Computed values

formula  symmetry  method  result
BaCaS$_4$Sr$_2$  Cmmm, orthorhombic  HSE06  unit cell volume 442.6 Å³; number of formula units Z 2
tetragonal barium dioxide  -  PBEsol  cell volume (6 atoms) 96.14 Å³
CGeSi  Cm, monoclinic  GAM  cell volume V (12 atoms) 173.1 Å³
Na4HgCrO5  Cmcm  PBE+U  cell volume V 628.8 Å³; number of atoms in the cell 44